DFT results

Q: What does PET-OMAD-S (machine-learned potential) give for Pd8TeS in P-4 (+1.5% shear strain between [110] and [001])?
A: The E(ε) − E(0) is 0.416 meV/atom and the shear stress component is 0.519 GPa.

Q: What does DFT (PBEsol) give for rhombohedral Pb2CdSnSe4 in No. 160 (uniaxially strained by -0.8% along [0001])?
A: The E(ε) − E(0) is 0.249 meV/atom and the σ_uniaxial (tensile > 0) is -0.377 GPa.

Q: What does r²SCAN+D3(BJ) give for orthorhombic C8O4Te2 in No. 58 (+1% (001) biaxial strain)?
A: The E(ε) − E(0) is 0.254 meV/atom and the direction-averaged in-plane stress σ_ip (positive for tension) is 0.239 GPa.

Q: What does BEEF-vdW give for hexagonal NaBrF2 in No. 194 (uniaxially strained by -1.5% along [0001], zero transverse strain)?
A: The E(ε) − E(0) is 1.343 meV/atom and the σ_uniaxial (tensile > 0) is -1.151 GPa.

Task: estimate the HSE06 hybrid DFT result for monoclinic Cd2Sn2AsSb3 in No. 5 (uniaxially strained by +1.5% along [100]).
Answer: E(ε) − E(0) 1.283 meV/atom and σ_uniaxial (tensile > 0) 0.956 GPa

Task: estimate the DFT-LDA result for tetragonal zinc tin antimonide (ZnSnSb2) in No. 122 (-3% (110) biaxial strain).
Answer: E(ε) − E(0) 17.96 meV/atom and direction-averaged in-plane stress σ_ip (positive for tension) -3.238 GPa

Q: What does AM05 give for rock-salt tin telluride (uniaxially strained by -1.6% along [001])?
A: The E(ε) − E(0) is 3.436 meV/atom and the σ_uniaxial (tensile > 0) is -2.262 GPa.

Q: What does DFT (PBEsol) give for triclinic In2GaBNP3 in No. 1 (+1% (010) biaxial strain)?
A: The E(ε) − E(0) is 1.953 meV/atom and the direction-averaged in-plane stress σ_ip (positive for tension) is 1.875 GPa.

Q: What does r2SCAN meta-GGA give for tetragonal Ba2InO3F in No. 129 (-1% (001) biaxial strain)?
A: The E(ε) − E(0) is 1.826 meV/atom and the direction-averaged in-plane stress σ_ip (positive for tension) is -1.712 GPa.